Simulation summary

Crystal	Symmetry	Functional	Shear modulus [GPa]	Young's modulus [GPa]
cubic CaLu3Au4	Im-3m	r²SCAN	34	92
hexagonal Sc3Ni2Al4	P-6	r²SCAN	62	155